DFT results

compound; space group; case; method; work function φ [eV]
Ca1 Ni1 Si2 Zn1(101) slab; I-4m2; top layer half a layer of Ca, then Ni; r2SCAN; 2.8
Ge2 Mn5(110) slab; Ibam; top layer Mn, then Ge; r2SCAN; 4.4
ZrIrZn; Cmcm; (011) surface; r2SCAN; 3.8
Mn3Fe3Ga2; Pmmm; (010) surface, ending in Mn2Fe2 over MnFeGa2; r2SCAN; 4.0
Ag2 Si2 Sr1(112) slab; I4/mmm; top layer Si, then SrAg2; r2SCAN; 3.9
Co1 Fe2 Ni2 Pt1(103) slab; P4/mmm; -; r2SCAN; 4.9
H1 Mg2 Ni2(001) slab; Cmce; spin polarisation off; r2SCAN; 4.0
Co1 P1 Ti1(100) slab; Pnma; top layer Ti, then Co; r2SCAN; 2.9
LaRh2Ge2; I4/mmm; (001) surface, ending in half a plane of La over Ge; r2SCAN; 2.1
Bi1 Pd2 Rh1 Te2(001) slab; Pnma; -; PBEsol; 4.5
Sc2SbS; Pnma; (102) surface; r2SCAN; 3.5
Bi2 Pt4 Sb2 Ti3(001) slab; I-42m; top layer half a layer of TiBi2, then 2 Pt; r2SCAN; 4.2